| Crystal | Space group | Functional | Result |
|---|---|---|---|
| TmIn3 | Pm-3m | DFT-r2SCAN | interband ε2 (0.5 eV) 69; interband ε2 (0.75 eV) 26; interband ε2 (1 eV) 37; interband ε2 (1.25 eV) 42; interband ε2 (1.5 eV) 38; interband ε2 (2 eV) 31 |
| tetragonal HfMnGe | I4/mmm, no. 139 | DFT-r2SCAN | interband ε2 (0.5 eV) 34; interband ε2 (0.75 eV) 30; interband ε2 (1 eV) 29; interband ε2 (1.25 eV) 24; interband ε2 (1.5 eV) 17; interband ε2 (2 eV) 15 |
| tetragonal MnCoAl2 | P4/mmm, no. 123 | DFT-r2SCAN | interband ε2 (0.5 eV) 28; interband ε2 (0.75 eV) 23; interband ε2 (1 eV) 25; interband ε2 (1.25 eV) 22; interband ε2 (1.5 eV) 18; interband ε2 (2 eV) 14 |
| orthorhombic Fe2RhPd3 | Cmmm, no. 65 | DFT-r2SCAN | interband ε2 (3 eV) 15; interband ε2 (5 eV) 5.5 |
| hexagonal Laves phase WBe2 | - | DFT-r2SCAN | interband ε2 (0.5 eV) 45; interband ε2 (0.75 eV) 37; interband ε2 (1 eV) 29; interband ε2 (1.25 eV) 28; interband ε2 (1.5 eV) 34; interband ε2 (2 eV) 28 |
| orthorhombic Sc3AgS | Pnma, no. 62 | DFT-r2SCAN | interband ε2 (3 eV) 8.4; interband ε2 (5 eV) 6.7 |
| tetragonal SrMgZn2Ga | I4mm, no. 107 | DFT-r2SCAN | interband ε2 (0.5 eV) 38; interband ε2 (0.75 eV) 31; interband ε2 (1 eV) 32; interband ε2 (1.25 eV) 27; interband ε2 (1.5 eV) 21; interband ε2 (2 eV) 20 |
| Pu2ClF6 | Immm | r2SCAN+U | interband ε2 (3 eV) 0.25; interband ε2 (5 eV) 0.59 |
| Y3Rh2Si4 | C2/m | DFT-r2SCAN | interband ε2 (3 eV) 12; interband ε2 (5 eV) 8.7 |
| orthorhombic LiO2 (lithium superoxide) | Immm, no. 71 | DFT-r2SCAN | interband ε2 (3 eV) 0.49; interband ε2 (5 eV) 3.4 |
| orthorhombic YZr2 | Cmcm, no. 63 | DFT-r2SCAN | interband ε2 (0.5 eV) 67; interband ε2 (0.75 eV) 62; interband ε2 (1 eV) 40; interband ε2 (1.25 eV) 33; interband ε2 (1.5 eV) 35; interband ε2 (2 eV) 24 |
| rhombohedral LaRh2Bi | R-3m, no. 166 | DFT-r2SCAN | interband ε2 (3 eV) 13; interband ε2 (5 eV) 7.4 |
| rhombohedral RuIrPd2 | R3m, no. 160 | DFT-r2SCAN | interband ε2 (0.5 eV) 130; interband ε2 (0.75 eV) 87; interband ε2 (1 eV) 73; interband ε2 (1.25 eV) 56; interband ε2 (1.5 eV) 44; interband ε2 (2 eV) 33 |
| orthorhombic TmNiGa2 | Cmcm, no. 63 | DFT-r2SCAN | interband ε2 (0.5 eV) 45; interband ε2 (0.75 eV) 28; interband ε2 (1 eV) 19; interband ε2 (1.25 eV) 23; interband ε2 (1.5 eV) 26; interband ε2 (2 eV) 23 |
| monoclinic Ba2In2Ge | C2/m, no. 12 | DFT-r2SCAN | interband ε2 (3 eV) 11; interband ε2 (5 eV) 5.3 |
| tetragonal MgZrPt4Zn2 | P4/mmm, no. 123 | DFT-r2SCAN | interband ε2 (3 eV) 16; interband ε2 (5 eV) 8.5 |